DFT results

With r2SCAN+U, we obtain for CmTiO3 in Pnma a calculated direct band gap of 1.04 eV and a calculated band gap with SOC of 1.03 eV.
Calculations on orthorhombic Cs2PdTe2 in Immm, no. 71 with r2SCAN+D3(BJ)-ATM yield a lowest zone-centre optic mode frequency (negative when imaginary) of 35.40 cm-1, a relative permittivity ε_r (electronic contribution, averaged over directions) of 6.538 and a n_avg (long-wavelength limit, mean over directions) of 2.557.
Calculations on monoclinic Li2CdMoF8 in C2/m, no. 12 with r2SCAN+U shifted to the HSE06 gap yield a calculated onset–gap separation (E_onset − E_gap) of 2.62 eV, a direct absorption onset at α = 10 μm⁻¹ of 5.58 eV, a direct contribution to the absorption coefficient at 589 nm of 0.00 per μm and an ideal solar cell efficiency η (thickness L = 0.5 μm, direct absorption) of 0.4 %.
With HSE06 + SOC, we obtain for hole carriers in perovskite BiRhO3 a 600 K Seebeck coefficient when doped to 1e+18 carriers per cubic centimeter of 757 uV/K, a 600 K Seebeck coefficient when doped to 1e+19 carriers per cubic centimeter of 559 uV/K, a 600 K Seebeck coefficient when doped to 1e+20 carriers per cubic centimeter of 361 uV/K and a 600 K Seebeck coefficient when doped to 1e+21 carriers per cubic centimeter of 168 uV/K.
Calculations on monoclinic V8In in C2/m, no. 12 with PET-MAD-S 1.6 (machine-learned potential) yield an average volume per atom of 14 Å^3/atom.
With r²SCAN, we obtain for YNi5Zn7 in Imm2 a mass density of 7.99 g/cm^3, a formation energy ΔE_cp relative to the most competing phases of 23 meV atom⁻¹, a cohesive energy (E_coh) of 3.18 eV atom⁻¹ and a total density of states (TDOS) at E_F of 0.45 per eV per atom.
With HSE06, we obtain for P vacancy in ZnAlPSe in R3m (remark: further charges may be stable) a (+3/+1) defect level above the top of the valence band of 0.71 eV, a (+3/+1) defect level below the bottom of the conduction band of 2.21 eV, a (+1/0) defect level above the top of the valence band of 1.55 eV, a (+1/0) defect level below the bottom of the conduction band of 1.36 eV, a (0/-1) defect level above the top of the valence band of 1.62 eV and a (0/-1) defect level below the bottom of the conduction band of 1.29 eV.
Calculations on 4H-ZnS in P63mc, no. 186 (+1.2% biaxial strain in the (0001) plane) with LDA yield an energy difference ΔE with respect to the unstrained lattice of 2.696 meV atom⁻¹ and a mean biaxial stress (tension positive) of 1.874 GPa.